DFT results

Within HSE, NaMoO2 in P-1 is found to have an atomic volume of 10.5 Å3/atom.

ordered VW0.75Mo0.25 in Pmmm was studied in r²SCAN, where its bare Drude plasma energy equals 7.34 eV, its minimum unscreened plasma energy over polarizations equals 6.87 eV, its lowest plasmon frequency equals 11.95 eV, its solar absorptance at zero transmittance equals 35 %, its light transmittance τ_v of a 10 nm layer equals 17 % and its width of the hyperbolic region equals 0.00 eV.

K3Sc3HfSe8 in R-3m was studied in r²SCAN, where its r2SCAN E_g w/o SOC equals 1.46 eV.

Within r2SCAN with HSE06 band edges, Sn on In's site in chalcopyrite CuInSe2 in I-42d (in the growth that favours it most) (remark: further charges may be stable) is found to have a defect formation energy E^f for a mid-gap Fermi level of 0.16 eV.